- iridarsenite (IrAs₂) (space group P2₁/c): r2SCAN meta-GGA shear modulus 111 GPa, Young's modulus 273 GPa, Poisson ratio 0.23, density 10.7 g/cm³, hydrostatic bulk modulus 167 GPa, universal anisotropy index 0.42 [experiment: density = 10.86 g/cm³ (300 K)]
- cesium silver iron bromide CsAgFe₂Br₈ (space group P3̄): r²SCAN+U+rVV10 energy above hull 3 meV/atom, density 4.37 g/cm³
- potassium sodium cerium chloride K₂NaCeCl₆ (space group P2₁/c): r²SCAN+U volume 29.7 Å³ per atom
- intermetallic Ba₂Bi₃ (space group Immm): r²SCAN+rVV10 interband ε2 (3 eV) 11, interband ε2 (5 eV) 7.0